According to r²SCAN+rVV10, MgRh$_{2}$O$_{4}$(100) covered by ThTe(100) (remark: this method failed a lab check: work of separation) has a separation work of 8.06 J/m².
At the r²SCAN+rVV10 level, P42/mnm TiO2(100) on Pca21 Bi2MoO6(110) shows a separation work of 0.688 J/m², a shortest interatomic distance across the interface of 1.79 Å and an interfacial dipole energy of 1.18 eV.
At the r²SCAN+rVV10 level, AgInS$_{2}$(101) covered by In(101) (remark: this method failed a lab check: work of separation) shows a separation work of 0.79 J/m².
According to r²SCAN+rVV10, Ge(100) covered by LaOBr(001) has a separation work of 0.316 J/m², a shortest interatomic distance across the interface of 3.64 Å and an interfacial dipole energy of 0.526 eV.
At the r²SCAN+rVV10 level, Ni$_{3}$Sn$_{4}$(20$\bar{1}$) covered by TiSi$_{2}$(111) [Fddd], lattice match 3 shows a separation work of 2.35 J/m², a shortest interatomic distance across the interface of 2.21 Å and a contact potential difference Φ(TiSi$_{2}$) − Φ(Ni$_{3}$Sn$_{4}$) of 0.164 eV.
According to r²SCAN+rVV10, CrB$_{4}$(101) covered by HfIr$_{3}$(100) has a separation work of 5.27 J/m², a shortest interatomic distance across the interface of 2.17 Å and a contact potential difference Φ(HfIr$_{3}$) − Φ(CrB$_{4}$) of -0.419 eV.
At the r²SCAN+rVV10 level, Sb$_{2}$S$_{3}$(100) covered by TiRu(111) (remark: this method failed a lab check: work of separation) shows a separation work of 2.94 J/m².
At the r²SCAN+rVV10 level, P42/mnm MgF2(100) on C2/m In2Ge2O7(110) shows a separation work of 0.952 J/m², a shortest interatomic distance across the interface of 2.01 Å and an interfacial dipole energy of -0.0679 eV.